Er2Fe2Si2C (C2/m) by r2SCAN meta-GGA (remark: With all its spins parallel, the crystal lies 28 meV per spin above this order in r2SCAN, which is far less than in the model. So its spins don't follow the model, and none of these values can be relied on) -> Curie–Weiss temperature excluding 4f moments -680 K